First-principles data

OFR2 run on Nb2Pt3S6Se4 (P3m1) finished: N(E) within ~0.4 eV of EF = 0.301 states/eV per atom
LDA+U run on BaMgAu2Zn2 (C2/m) finished: N(E) within ~0.4 eV of EF = 0.480 states/eV per atom
HSE06 run on YScRhPt (P4mm), neutral scandium vacancy, supercell of 32 atoms finished: N(E) within ~0.4 eV of EF = 0.399 states/eV per atom
AM05 run on CuNiIrS4 (Imma), neutral copper vacancy, supercell of 28 atoms finished: N(E) within ~0.4 eV of EF = 0.522 states/eV per atom